{"compound": "(N₂S₃)(AsF₆)₂", "space_group": "P1, No. 1", "method": "r2SCAN+D4", "unit cell volume (19 atoms) [Å³]": 272.3, "volume per atom [Å³]": 14.33}
{"compound": "PtAgSn₂", "space_group": "P-3m1, No. 164", "method": "r²SCAN", "unit cell volume [Å³]": 87.12, "number of formula units Z": 1}
{"compound": "Ni₅Cu₂", "space_group": "C2/m, No. 12", "method": "EAM (force field)", "unit cell volume [Å³]": 156.0, "number of formula units Z": 2}
{"compound": "MoCo2Zn", "space_group": "Fm-3m", "method": "r²SCAN", "unit cell volume [Å³]": 197.1, "number of atoms in the cell": 16, "volume per atom [Å³]": 12.32}
{"compound": "ordered PbTe₀.₆S₀.₂Se₀.₂", "space_group": "Cm, No. 8", "method": "rMS-RPBEl", "unit cell volume (20 atoms) [Å³]": 649.1}
{"compound": "LaYCu₂Sb₄", "space_group": "P4mm, No. 99", "method": "GGA-PBEsol", "cell volume V (Z = 1) [Å³]": 183.9}
{"compound": "Mg₂Cd₂Zn₃Se₇", "space_group": "R3m, No. 160", "method": "GGA-PBE", "unit-cell volume (hexagonal axes, 42 atoms) [Å³]": 1105}
{"compound": "SrMgF4", "space_group": "Cmc21", "method": "r2SCAN+rVV10", "volume of the unit cell [Å³]": 313.7, "number of formula units Z": 4}
{"compound": "Rh4O3", "space_group": "R32", "method": "r²SCAN", "unit-cell volume (hexagonal axes) [Å³]": 2673, "number of formula units Z": 33}
{"compound": "Al₃P₂As", "space_group": "Cm, No. 8", "method": "MACE-MPA-0 (machine-learned potential)", "cell volume V (24 atoms) [Å³]": 515.6}
{"compound": "Ag2CdSnSe4", "space_group": "I-4", "method": "r²SCAN", "cell volume V [Å³]": 449.1, "number of formula units Z": 2}
{"compound": "DyNi₂As₂", "space_group": "I4/mmm, No. 139", "method": "GGA-PBEsol", "volume of the unit cell [Å³]": 154.6, "number of atoms in the cell": 10}
{"compound": "LaMoO₃", "space_group": "R-3c, No. 167", "method": "r2SCAN+U", "volume of the unit cell (hexagonal axes, Z = 6) [Å³]": 402.0}
{"compound": "GaAl₃P₂As₂", "space_group": "Amm2, No. 38", "method": "HSE06", "unit cell volume [Å³]": 345.6, "number of formula units Z": 2}
{"compound": "In₄AlNAs₄", "space_group": "Cm, No. 8", "method": "r²SCAN", "volume of the unit cell (20 atoms) [Å³]": 475.6}
{"compound": "FeAlN₂F₆", "space_group": "Ima2, No. 46", "method": "r2SCAN+U", "unit cell volume [Å³]": 508.0, "number of atoms in the cell": 40}
{"compound": "ordered Ta₁.₅Nb₁.₅Al₂", "space_group": "Amm2, No. 38", "method": "r²SCAN", "unit-cell volume (20 atoms) [Å³]": 338.7}
{"compound": "Cu₃CdSbS₅", "space_group": "Pmn2₁, No. 31", "method": "r2SCAN+rVV10", "unit cell volume [Å³]": 1614, "number of atoms in the cell": 80}
{"compound": "indium(III) phosphate (InPO₄)", "space_group": "I4₁/amd, No. 141", "method": "r²SCAN", "volume of the conventional unit cell [Å³]": 264.1, "number of atoms in the cell": 24}
{"compound": "Zr₆FeAl₂", "space_group": "P-62m, No. 189", "method": "r²SCAN", "volume of the unit cell [Å³]": 181.1, "number of atoms in the cell": 9, "volume per atom [Å³]": 20.12}
{"compound": "La₂YAlO₆", "space_group": "P2₁/c, No. 14", "method": "GGA-PBEsol", "cell volume [Å³]": 257.7, "number of atoms in the cell": 20, "volume per atom [Å³]": 12.89}
{"compound": "Cu2MnSiSe4", "space_group": "I-42m", "method": "LDA", "unit cell volume (16 atoms) [Å³]": 330.0, "volume per atom [Å³]": 20.62}
{"compound": "La₂PtAuGe₄", "space_group": "P-1, No. 2", "method": "GGA-PBEsol", "conventional cell volume (Z = 2) [Å³]": 338.3}
{"compound": "Er₁₀NiAl₃", "space_group": "P6₃/mmc, No. 194", "method": "GGA-PBE", "volume of the conventional unit cell [Å³]": 725.8, "number of formula units Z": 2, "volume per atom [Å³]": 25.92}
{"compound": "GeSi₂O₆", "space_group": "C2, No. 5", "method": "PET-OMAD-S+D3(BJ) (machine-learned potential)", "volume of the unit cell (Z = 2) [Å³]": 226.4}
{"compound": "Hg₂PCl", "space_group": "P3m1, No. 156", "method": "LDA", "cell volume V [Å³]": 106.6, "number of atoms in the cell": 4}
{"compound": "Pb₃HgTe₄", "space_group": "C2/m, No. 12", "method": "GGA-PBEsol", "unit cell volume [Å³]": 508.5, "number of formula units Z": 2, "volume per atom [Å³]": 31.78}
{"compound": "tetragonal sodium thiophosphate", "space_group": "P-42₁c, No. 114", "method": "BEEF-vdW", "cell volume V (Z = 2) [Å³]": 350.1, "volume per atom [Å³]": 21.88}
{"compound": "RbSn₃₀MoSe₃₂", "space_group": "P1, No. 1", "method": "r2SCAN+rVV10", "unit cell volume [Å³]": 1745, "number of formula units Z": 1}
{"compound": "Mg₂Cd", "space_group": "Fm-3m, No. 225", "method": "GGA-PBE", "unit cell volume [Å³]": 306.6, "number of atoms in the cell": 12}
{"compound": "Mo2Cu", "space_group": "I4/mmm", "method": "LDA", "cell volume [Å³]": 84.05, "number of atoms in the cell": 6}
{"compound": "infinite-layer SrCuO2", "space_group": "P4/mmm", "method": "HSEsol", "unit-cell volume (Z = 1) [Å³]": 51.00, "volume per atom [Å³]": 12.75}